DFT results

r²SCAN run on D019 ZrNi3 in P63/mmc finished: total spin moment per formula unit = 0.00 μB
r²SCAN+rVV10 run on Ga2SbAs3 in R3m finished: total spin moment per formula unit = 0.00 μB
r²SCAN run on SnSi9 in Imm2 finished: total spin moment per formula unit = 0.00 μB
r²SCAN+rVV10 run on Sc3S4 in C2/m finished: total spin moment per formula unit = 0.00 μB
r²SCAN+U run on SrMnSeO6 in P312 finished: total spin moment per formula unit = 0.00 μB
LDA+U run on MgNiO2 in R-3m (remark: other calculations of this phase find no net moment) finished: total spin moment per formula unit = 2.0 μB
PBE run on Zr3Mn2Ni6 in Pmmn finished: total spin moment per formula unit = 0.00 μB
r²SCAN run on HfCoCuGa in P3m1 finished: total spin moment per formula unit = 1.1 μB
LDA run on NbAu6Ni in P4/mmm finished: total spin moment per formula unit = 0.00 μB
r²SCAN run on TiRu2O6 in I4/mmm finished: total spin moment per formula unit = 0.00 μB
r²SCAN+U run on Al3MoO6 in R32 finished: total spin moment per formula unit = 0.00 μB
r²SCAN+rVV10 run on RbIF2 in Pnnm finished: total spin moment per formula unit = 0.00 μB
HSE06 run on Be3(BO3)(CO3)(OH) in P1 finished: total spin moment per formula unit = 0.00 μB
r²SCAN run on YZrFe2Ge2C in Cm finished: total spin moment per formula unit = 0.00 μB
r²SCAN run on BiFeO3 (bismuth iron oxide) in R3m (remark: other calculations of this phase find no net moment) finished: total spin moment per formula unit = 4.35 μB
r²SCAN+rVV10 run on TlAcTe2 in R3m finished: total spin moment per formula unit = 0.00 μB
HSE06+D3 run on ZnBe2Te3 in Cc finished: total spin moment per formula unit = 0.00 μB
PBEsol run on SrGeH in Cmcm finished: total spin moment per formula unit = 0.00 μB
r²SCAN run on KPtBi2 in R3m finished: total spin moment per formula unit = 0.00 μB
r²SCAN+U+rVV10 run on Rb3VBr6 in P21/c finished: total spin moment per formula unit = 2.0 μB
r²SCAN run on Hf2Ge2TeSe in P4/nmm finished: total spin moment per formula unit = 0.00 μB
r²SCAN+rVV10 run on Zn3SbTe2 in Cmc21 finished: total spin moment per formula unit = 0.00 μB
HSE06 run on CoNi3Cu2 in P2/m (remark: another spin order may be lower) finished: total spin moment per formula unit = 4.85 μB
r²SCAN run on Ca4YSe5 in I4/mmm finished: total spin moment per formula unit = 0.00 μB